Computed values

At the r2SCAN+rVV10 level, KCeZnTe3 (Cmcm) shows a ΔEf of -1.27 eV/atom.

At the HSE06 level, antisite vanadium on the Ca sublattice in Ca2VO4Cl (Pbcm) (crystallographic site 4d, (x, y, z) = (0.36, 0.53, 0.25)) shows a trap level Et − Ev (2+/+) of 1.02 eV, a trap depth Ec − Et (2+/+) of 3.91 eV, a trap level Et − Ev (+/0) of 2.87 eV, a trap depth Ec − Et (+/0) of 2.06 eV, a trap level Et − Ev (0/-) of 3.97 eV and a trap depth Ec − Et (0/-) of 0.96 eV.

According to r2SCAN, La3GaO (P4/mmm) has a ΔEf of -1.43 eV/atom.

According to r2SCAN, La5Si4 (Pnma) has a modulus of rigidity (G) of 28 GPa and a modulus of elasticity of 71 GPa.

According to r2SCAN+rVV10, Tl2ThI4Br2 (C2/m) has an average electron effective mass of 0.55 m₀.

According to r2SCAN+U, Nb9MoO25 (C2) has a ΔEf of -2.88 eV/atom.

According to r2SCAN+rVV10 shifted to the HSE06 gap, C9H16B9NO (P-1) has a zero-frequency electronic refractive index of 1.83, a high-frequency dielectric constant ε∞ of 3.37, an index of refraction n for 589 nm light of 1.88, a long-wavelength Δn of 0.248, a birefringence value (Δn) at λ = 589 nm of 0.293 and an Abbe value of 24.

According to r2SCAN+rVV10, Sc2MgO (R-3m) has a density ρ of 3.16 g/cm3, a ΔE vs. competing phases of 54 meV/atom, a cohesive energy (E_coh) of 4.88 eV/atom and a DOS at the Fermi level of 0.63 per eV per atom.

At the PET-MAD-S 1.6 (machine-learned potential) level, the (100) facet of HfAgGe2 (P4/nmm) (9.6 Å thick) shows a surface energy σ of 1.66 J m⁻².

According to r2SCAN, ZnCrIrO6 (P4_2nm) has a modulus of rigidity (G) of 81.8 GPa, a modulus of elasticity of 217 GPa, a Poisson's ratio of 0.32, a density ρ of 7.33 g/cm3, a bulk modulus under hydrostatic loading of 203 GPa and an elastic anisotropy index Aᵁ of 2.5.

At the r2SCAN level, Ac2Pd2Au (Cmmm) shows a real dielectric function ε1(633 nm) of -1.8 and an imaginary relative permittivity (2nk) at 633 nm of 12.

According to r2SCAN shifted to the HSE06 gap, K2AgIn3F12 (R-3m) has a threshold energy for direct absorption of 1 per micrometer of 5.54 eV, a calculated onset energy in excess of the band gap Eg of 1.12 eV, a threshold energy for direct absorption of 10 per micrometer of 7.32 eV, a 589 nm absorption coefficient due to k-conserving transitions of 0.00 per μm and a photovoltaic efficiency limit of a 0.5 μm film from direct optical transitions of 0.0 %.

At the PET-OMat-S (machine-learned potential) level, Ge5Si3C6 (Cm) (+1% biaxial strain in the (001) plane) shows an energy difference ΔE with respect to the unstrained lattice of 2.328 meV/atom and an average in-plane stress (tensile positive) of 2.826 GPa.

At the r2SCAN+rVV10 level, Ti2VTe4 (C2/m) shows a d ln M/d ln V of 0.90 and a bulk modulus under hydrostatic loading of 56.7 GPa.

At the r2SCAN level, ordered CaAuAs0.5P0.5 (P-6m2) shows a mean atoms-in-molecules (AIM) charge on Ca of 1.48 e, a mean atoms-in-molecules (AIM) charge on Au of -0.71 e, a mean atoms-in-molecules (AIM) charge on As of -0.71 e and a mean atoms-in-molecules (AIM) charge on P of -0.85 e.

According to r2SCAN, Sr2Au3Ga4Al (P-4m2) has a CIELAB lightness L* of 83, an a* of -6, a b* (CIELAB color) of 7 and a C*ab of 10.